Simulation summary

According to r2SCAN+rVV10, the (10-11) surface of BaCa2P2 [P-3m1] (outermost layer Ca, subsurface P, from the bulk band edges) has a surface ionization potential (IP) of 3.50 eV. At the GW (G0W0@HSE06) level, MgO [Fm-3m] (-1% uniaxial strain along [001]) shows a computed band gap of 8.24 eV. Experiment gives unstrained MgO (rocksalt, Fm-3m) a band gap of 7.5 eV (direct). At the r2SCAN+rVV10 level, Fd-3m Ge(100) on P63/mmc BN(0001), fit 2 shows an interfacial work of separation of 0.239 J/m^2, a minimum distance across the interface d_min of 3.24 Å and an interfacial dipole shift of 0.277 eV. According to r2SCAN meta-GGA, Sr2Al3O6F [P-1] has a dNN(Al–O) of 1.74 Å, a dNN(Sr–F) of 2.40 Å and a dNN(Sr–O) of 2.50 Å.